* N1 Sc2 Sn1 Ti1 [#123]: r2SCAN modulus of the Ti atomic spin moment with SO coupling 0.62 μ_B